Calculated properties

1. YCuSeS in P3m1: AFQMC on cohesion (against r2SCAN) change in cohesive energy on going from DFT to auxiliary-field QMC 0.06 eV/atom
2. Ag2GeTeO6 in R3: AFQMC on cohesion (against r2SCAN) change in cohesive energy on going from DFT to auxiliary-field QMC -0.02 eV/atom